Calculated properties

r2SCAN predicts that Li3AlSiO5 [Pna21] (remark: signs depend on the cell's orientation) has a second-order non-linear optical coefficient d33 of -0.84 pm/V, a second-order non-linear optical coefficient d32 of 0.22 pm/V and a second-order non-linear optical coefficient d31 of 0.07 pm/V. r2SCAN gives BaGa2GeS6 [P1] (remark: signs depend on the cell's orientation) a second-order non-linear optical coefficient d31 of 4.89 pm/V, a second-order non-linear optical coefficient d32 of -4.05 pm/V, a second-order non-linear optical coefficient d14 of 3.82 pm/V and a second-order non-linear optical coefficient d13 of 3.68 pm/V.